First-principles data

Compound	Space group	Case	Theory	Median free path (heat carriers) [nm]	Median speed (heat carriers) [km/s]	Median lifetime (heat carriers) [ps]
Nd2Ta2O7Cl2	C2/m	600 K	r2SCAN meta-GGA	11	2.7	4.0